Simulation summary

With DFT-PBEsol, we obtain for WVTiN₃ in #174 a ΔE_f of -1.26 eV per atom.